Calculated properties

[r²SCAN] Y2NiCu (Amm2): dimensionless electron–phonon coupling (EPC) strength λ = 0.32, relative contribution of the three lowest phonon branches to λ = 41 %, T_c = 0.00 K, anisotropic T_c = 0.00 K, Sommerfeld constant γ including the electron-phonon factor (1 + λ) = 7.3 mJ/(K² mol of formula units), density of states at the Fermi level for both spins = 0.59 per eV per atom
[r²SCAN] Sr2Rh4ZnAs3 (P-4m2): dimensionless electron–phonon coupling (EPC) strength λ = 0.60, relative contribution of the three lowest phonon branches to λ = 39 %, T_c = 1.9 K, anisotropic T_c = 2.1 K, critical temperature T_c estimated with McMillan's equation = 2.2 K, Allen–Dynes T_c = 2.2 K
[r²SCAN] LaNiZnSn2 (P4/nmm): dimensionless electron–phonon coupling (EPC) strength λ = 0.33, relative contribution of the three lowest phonon branches to λ = 27 %, T_c = 0.00 K, anisotropic T_c = 0.00 K, Sommerfeld constant γ including the electron-phonon factor (1 + λ) = 5.7 mJ/(K² mol of formula units), density of states at the Fermi level for both spins = 0.36 per eV per atom
[r²SCAN] In2Te (P-3m1): dimensionless electron–phonon coupling (EPC) strength λ = 0.56, relative contribution of the three lowest phonon branches to λ = 46 %, T_c = 0.89 K, anisotropic T_c = 0.91 K, critical temperature T_c estimated with McMillan's equation = 1.0 K, Allen–Dynes T_c = 1.0 K
[PBEsol+SOC] YPtIn (P-62m): dimensionless electron–phonon coupling (EPC) strength λ = 0.51, relative contribution of the three lowest phonon branches to λ = 21 %, T_c = 1.0 K, anisotropic T_c = 1.2 K, critical temperature T_c estimated with McMillan's equation = 1.1 K, Allen–Dynes T_c = 1.2 K
[PBEsol+SOC] Ca2NiPt2 (Immm): dimensionless electron–phonon coupling (EPC) strength λ = 0.12, relative contribution of the three lowest phonon branches to λ = 36 %, T_c = 0.00 K, anisotropic T_c = 0.00 K, Sommerfeld constant γ including the electron-phonon factor (1 + λ) = 5.0 mJ/(K² mol of formula units), density of states at the Fermi level for both spins = 0.38 per eV per atom